Within r2SCAN+SOC, free carriers (electrons) in SiS2-type BeI<sub>2</sub> is found to have a Seebeck coefficient S at T = 900 K and doping concentration 1e+18 cm⁻³ of -663 uV/K, a Seebeck coefficient S at T = 900 K and doping concentration 1e+19 cm⁻³ of -465 uV/K, a Seebeck coefficient S at T = 900 K and doping concentration 1e+20 cm⁻³ of -270 uV/K and a Seebeck coefficient S at T = 900 K and doping concentration 1e+21 cm⁻³ of -108 uV/K. RbNa2BN2 in I4/mmm was studied in HSE06, where its calculated direct gap E<sub>g</sub>^dir equals 3.69 eV and its calculated E<sub>g</sub>^SOC equals 3.19 eV. Within r2SCAN, SrRbPO₄ in P2₁/m is found to have a conduction-band density-of-states effective mass of 0.49 m_0, an effective density of states in the conduction band at 300 K of 8.6e+18 cm^-3, an energy separation between the two lowest conduction bands of 1.51 eV, a m<sub>h</sub>* of 15 m_0, a DOS effective mass m*<sub>DOS</sub> (holes) of 19 m_0 and an effective density of states in the valence band at 300 K of 2e+21 cm^-3. Sr2Au2ZnSi5 in Amm2 was studied in r2SCAN+SOC, where its calculated band gap equals 0.00 eV. Sc4ZrFe5 in P4/mmm (at 6 GPa) was studied in PBEsol, where its bulk modulus K equals 151 GPa. Cs2RbPaO4 in P2/m was studied in r2SCAN, where its E<sub>form</sub> equals -2.57 eV atom⁻¹. Within HSEsol, a C<sub>2</sub>SeTeZr<sub>4</sub>(11-20) slab in #187 (thickness t = 8.7 Å) is found to have a calculated band gap of 0.00 eV. Within r2SCAN, Ba<sub>2</sub>Ca<sub>3</sub>Sr<sub>5</sub> in #12 is found to have an E<sub>coh</sub> of 1.89 eV atom⁻¹ and a ρ of 2.50 g/cm³.